Simulation summary

revPBE run on CrB-type nickel monoboride finished: DOS within ~0.2 eV of EF = 0.286 states/eV per atom, average vF = 4.542 10⁵ m/s
r2SCAN run on lithium beryllium phosphate (space group #82) finished: mass density = 2.67 g/cm³, E_coh = 5.55 eV/atom
r2SCAN run on CsBaSrReO6 (space group #7) finished: cell volume per atom = 16 Å³/atom
PBEsol run on Ta4RuP (space group #124) finished: mass density = 14.70 g/cm³, total DOS at the Fermi energy = 1.10 per eV per atom